DFT results

[DD-RSH-CAM] trigonal Pb₃SrNb₂O₉ (P-3m1): theoretical energy band gap = 4.75 eV
[r2SCAN+rVV10] monoclinic C₅H₁₂BaCl₂O₁₁P₂ (C2/m): theoretical energy band gap = 4.72 eV
[HSE06] tetragonal LaCeAsO₂ (I4mm): theoretical energy band gap = 0.54 eV
[HSE06] orthorhombic HfHCl₃ (Ima2): theoretical energy band gap = 4.93 eV